Computed values

Within r2SCAN, ZrNi2In5 [I4/mmm] is found to have a conventional cell volume of 299.7 Å³ and a number of atoms in the cell of 16. Within r2SCAN+rVV10, Cu2HfSe3 [C2/m] is found to have a unit-cell volume of 489.8 Å³ and a number of formula units Z of 4. Pd2Ga [P-62m] was studied in rev-vdW-DF2, where its cell volume (9 atoms) equals 134.7 Å³. LuPtP [P-6m2] was studied in PBEsol, where its unit cell volume (3 atoms) equals 53.27 Å³ and its volume per atom equals 17.76 Å³. BeSiAsP [Cc] was studied in r2SCAN+rVV10, where its cell volume (Z = 4) equals 282.6 Å³ and its volume per atom equals 17.66 Å³. BaAu2Sn2 [P2_1/m] was studied in PBEsol, where its unit-cell volume (10 atoms) equals 255.3 Å³ and its volume per atom equals 25.53 Å³. LaPSeS3 [P21/c] was studied in r2SCAN+rVV10, where its conventional cell volume equals 604.1 Å³, its number of atoms in the cell equals 24 and its volume per atom equals 25.17 Å³. Na2Au3TlAs2 [R-3m] was studied in r2SCAN, where its unit cell volume (hexagonal axes) equals 566.6 Å³ and its number of atoms in the cell equals 24. Within r2SCAN, Ca2MgAsClI2 [Pm] is found to have a volume of the conventional unit cell of 258.7 Å³, a number of atoms in the cell of 7 and a volume per atom of 36.96 Å³. kotulskite (PdTe) [P63/mmc] was studied in PBE, where its unit cell volume equals 90.22 Å³ and its number of formula units Z equals 2. Within HSE06, TiAuZnAl [F-43m] is found to have a volume of the unit cell of 253.8 Å³ and a number of atoms in the cell of 16. K2PtCl6-type Rb2MoBr6 was studied in r2SCAN+U+rVV10, where its unit cell volume (36 atoms) equals 1143 Å³.